Mg3VO4 (Cmmm) by PBEsol+U (remark: not the ground state) -> unit cell volume 153.6 Å³, number of formula units Z 2, volume per atom 9.599 Å³
BaSrSn4O6 (Amm2) by vdW-DF2 -> volume of the unit cell 522.7 Å³, number of atoms in the cell 24